KTi3Mo10S26 (space group #174); r²SCAN (remark: the magnetic order is undecided); total spin moment: 2.97 μB/formula unit
BaNd2MgO5 (space group Immm); r²SCAN (remark: 4f moments left out); net magnetic moment: 0.00 μB per formula unit
NaSr$_5$Sn$_2$Bi (space group Imm2); PBE; magnetic moment: 0.00 μB per formula unit
Mn$_2$FePtNi$_8$ (space group Cm); PBEsol (remark: another spin order may be lower); net magnetic moment: 14.41 μB/formula unit